Calculated properties

Task: estimate the DFT-r2SCAN result for ScHfCuZn in P4mm.
Answer: principal component of the electric field gradient at the scandium site -1.05 ×10²¹ V/m², quadrupole asymmetry parameter for scandium 0.00, Sc NQCC (absolute value) 5.58 MHz, maximum scandium nuclear quadrupole resonance (NQR) frequency 1.19 MHz, principal component of the electric field gradient at the hafnium site 9.93 ×10²¹ V/m² and quadrupole asymmetry parameter for hafnium 0.00

Q: What does DFT-r2SCAN give for Ag₂BaLi₄ in No. 136?
A: The principal component of the electric field gradient at the lithium site is 0.07 ×10²¹ V/m², the quadrupole asymmetry parameter for lithium is 0.21, the Li NQCC (absolute value) is 0.064 MHz, the maximum lithium nuclear quadrupole resonance (NQR) frequency is 0.032 MHz, the principal component of the electric field gradient at the barium site is -2.59 ×10²¹ V/m² and the quadrupole asymmetry parameter for barium is 0.81.

Q: What does r2SCAN+rVV10 give for Sn₂PbBaCl₈ in No. 2?
A: The principal component of the electric field gradient at the tin site is -9.87 ×10²¹ V/m² and the quadrupole asymmetry parameter for tin is 0.31.

Q: What does DFT-r2SCAN give for InPtMg₃ in No. 12?
A: The principal component of the electric field gradient at the indium site is 5.08 ×10²¹ V/m², the quadrupole asymmetry parameter for indium is 0.83, the In NQCC (absolute value) is 94.8 MHz and the maximum indium nuclear quadrupole resonance (NQR) frequency is 14.9 MHz.

Task: estimate the DFT-r2SCAN result for BiPbF₇ in No. 4.
Answer: principal component of the electric field gradient at the lead site 5.44 ×10²¹ V/m², quadrupole asymmetry parameter for lead 0.46, principal component of the electric field gradient at the bismuth site 10.5 ×10²¹ V/m², quadrupole asymmetry parameter for bismuth 0.69, Bi NQCC (absolute value) 107 MHz and maximum bismuth nuclear quadrupole resonance (NQR) frequency 17.2 MHz

Task: estimate the DFT-r2SCAN result for SnZnHf₄N₂ in No. 187.
Answer: principal component of the electric field gradient at the nitrogen site -0.28 ×10²¹ V/m², quadrupole asymmetry parameter for nitrogen 0.00, N NQCC (absolute value) 0.139 MHz and maximum nitrogen nuclear quadrupole resonance (NQR) frequency 0.105 MHz

Task: estimate the DFT-r2SCAN result for PdSrBaSi₃ in No. 69.
Answer: principal component of the electric field gradient at the barium site -8.91 ×10²¹ V/m², quadrupole asymmetry parameter for barium 0.08, Ba NQCC (absolute value) 50.8 MHz, maximum barium nuclear quadrupole resonance (NQR) frequency 25.4 MHz, principal component of the electric field gradient at the strontium site -3.19 ×10²¹ V/m² and quadrupole asymmetry parameter for strontium 0.02

Q: What does DFT-r2SCAN give for Al₂ZnSc₃ in No. 123?
A: The principal component of the electric field gradient at the zinc site is 1.67 ×10²¹ V/m², the quadrupole asymmetry parameter for zinc is 0.00, the Zn NQCC (absolute value) is 4.93 MHz, the maximum zinc nuclear quadrupole resonance (NQR) frequency is 1.48 MHz, the principal component of the electric field gradient at the aluminum site is -0.77 ×10²¹ V/m² and the quadrupole asymmetry parameter for aluminum is 0.00.